DFT results

With r²SCAN+rVV10, we obtain for La4In2O [No. 139] a shear modulus of 26 GPa and a Young's modulus of 68 GPa.
Calculations on Ga5PAsSb3 [No. 160] (under biaxial strain of -1.6% in the (10-10) plane) with PET-OMAD-S (machine-learned potential) yield a lowest optical phonon at the zone centre (negative if imaginary) of 32.03 cm⁻¹.
With rev-vdW-DF2, we obtain for the point defect Ti_Si in TaSi2 [No. 153] (1/18 substitution) a density of states within about 0.4 eV of the Fermi level of 0.333 states/eV per atom.
Calculations on L10 NiCu [P4/mmm] with r2SCAN yield a mean linear thermal expansion at 300 K of 13.0 ppm/K, a mean linear thermal expansion from 300 to 1000 K of 14.0 ppm/K, a fully quasi harmonic thermal expansion at 300 K of 14.0 ppm/K, an electrons part of thermal expansion of 0.3 ppm/K, a mean Gruneisen parameter at 300 K of 2.00 and a thermal pressure at 300 K of 7.2 MPa/K.
With r2SCAN, we obtain for Cu3Zn2Sb [No. 164] a resistivity times mean free path, ρλ (along c) of 6.381 10⁻¹⁶ Ω m².
With r²SCAN+rVV10, we obtain for Rb2KGaSb2 [No. 72] a nearest neighbours (Ga–Sb) of 2.76 Å, a nearest neighbours (K–Sb) of 3.46 Å and a nearest neighbours (Rb–Sb) of 3.55 Å.
Calculations on Sc6CSe5 [No. 12] with r2SCAN (remark: metallic, and in good metals electrons carry most of the heat) yield a bulk over shear modulus of 1.59, a longitudinal sound speed of 5.75 km/s, a transverse sound speed of 3.36 km/s, a mean sound speed of 3.73 km/s, a Debye temperature of 415 K and a minimum lattice thermal conductivity of 0.97 W/(m K).
Calculations on Ca3Zn4Si4 [No. 71] with r2SCAN yield a calculated band gap of 0.00 eV.
Calculations on Cu3TeS3Cl [R3m] with r2SCAN yield an energy above hull of 27 meV/atom, a cohesive energy of 3.32 eV/atom, a density of 4.67 g/cm³ and a formation energy with spin-orbit coupling of -0.307 eV/atom.
With r2SCAN, we obtain for Ba2MgAlSi2 [No. 72] a field gradient Vzz (Si) of -1.22 ×10²¹ V/m² and a field gradient's asymmetry (Si) of 1.
Calculations on Sr2ZnPAs [No. 11] with PBEsol yield an elastic Debye temperature of 226.4 K.
Calculations on Y2Pt4AuGa3 [No. 115] with r2SCAN yield a field gradient Vzz (Y) of 6.84 ×10²¹ V/m² and a field gradient's asymmetry (Y) of 0.01.
Calculations on Sn2AsP [No. 166] with r2SCAN yield a states at Fermi level with spin-orbit coupling of 0.31 per eV per atom.
Calculations on Ta5Nb5Si6 [Cm] with r2SCAN yield a mean Bader charge (Ta) of 0.71 e, a mean Bader charge (Nb) of 0.80 e and a mean Bader charge (Si) of -1.25 e.
Calculations on PtSb2S4 [No. 11] with r²SCAN+rVV10 yield an energy of formation of -0.24 eV/atom.
With r2SCAN, we obtain for Ir2MnGa [No. 123] a net moment of 0.00 μB/atom.
With r2SCAN, we obtain for YRhWO6 [No. 2] a calculated least direct gap of 1.07 eV.
Calculations on Cr on AlGaSb2(110) with r²SCAN with HSE06 band edges (remark: this method failed a lab check: a barrier's change between two contacts on one III–V crystal; this method failed a lab check: a barrier's change between two nitrides or other such compounds on Si or Ge) yield an electron barrier of 0.370 eV and a hole barrier of 0.478 eV.
Calculations on Ta3WMn2 (110) [No. 123] (thickness t = 8.7 Å) with SOGGA yield a work function of 4.71 eV.
With r2SCAN, we obtain for PaVO4F [C2/m] a Neel temperature of 24 K, a mean field temperature of 32 K, a Curie Weiss temperature of 0.97 K, a magnon bandwidth of 23 meV, a fastest magnon speed of 6.9 km/s and a slowest magnon speed of 3.3 km/s.
With r²SCAN+rVV10, we obtain for Rb2PbTh2Te6 [C2/m] an isochoric specific heat at 298 K of 0.168 J/(g K).
Calculations on PbBi7O8Cl8 [No. 99] with HSE06+D3 yield an energy of formation of -1.29 eV/atom.
With r²SCAN+U, we obtain for CaCuNiF6 [No. 102] a net moment of 0.00 μB/atom.
Calculations on the point defect Vac_Au⁰ in Zr6AuAg [No. 139] (supercell of 32 atoms) with r2SCAN yield a mean outward shift of the defect site's first shell of neighbours of -0.012 Å and a largest shift of a host atom of 0.055 Å.